DFT-r2SCAN run on LaMn3AlN4 (P4_2/m) finished: magnetic moment = 0.00 μB/formula unit
DFT-r2SCAN run on ScAl3O6 (C2/c) finished: magnetic moment = 0.00 μB per formula unit
DFT-PBE run on Ba2Mn2Sb2O (P6_3/mmc) (remark: other calculations of this phase find no net moment) finished: total magnetization = 9.74 μB per formula unit
r²SCAN+rVV10 run on K3CuCl5 (C2/c) (remark: the magnetic order is undecided) finished: net magnetic moment = 1.00 μB/formula unit
DFT-r2SCAN run on NdNiSn (Pnma) (remark: 4f moments left out) finished: net moment = 0.00 μB/formula unit
r²SCANh run on Y16AgGa15O48 (P-1) (remark: the magnetic order is undecided) finished: total magnetic moment per formula unit = 2.00 Bohr magnetons
DFT-r2SCAN run on Na2CuAg3 (P63/mmc) finished: magnetic moment per formula unit = 0.00 μB
DFT-r2SCAN run on SrLa2Sc2O7 (I4/mmm) finished: total magnetic moment per formula unit = 0.00 μB
r²SCAN+D4 run on Bi3TeS2 (P-3m1) finished: magnetic moment = 0.00 μB per formula unit
DFT-r2SCAN run on Sc2MgC (P3m1) (remark: the magnetic order is undecided) finished: magnetic moment = 0.2 μB per formula unit
r²SCANh run on Cu3Au3Nb2Se8 (R3m) finished: net moment per formula unit = 0.00 μB
DFT-r2SCAN run on ZnAuF3 (Pca2_1) finished: net moment = 0.00 μB/formula unit
r²SCAN+rVV10 run on SrVI4 (P2/m) (remark: another spin order may be lower) finished: total spin moment = 3.0 μB/formula unit
HSE12s run on Co2AlSi (Immm) (remark: another spin order may be lower) finished: total spin moment per formula unit = 1.76 μB
DFT-PBEsol run on Ti2Mn2VNiAl2 (P-4m2) (remark: doubtful) finished: net moment per formula unit = 0.09 μB
r²SCAN+rVV10 run on Sc7Ru6N2 (I4/mmm) (remark: the magnetic order is undecided) finished: magnetic moment per formula unit = 0.00 μB